Task: estimate the LDA result for RhLaSiP [P4/nmm].
Answer: conventional cell volume 151.8 Å³ and number of formula units Z 2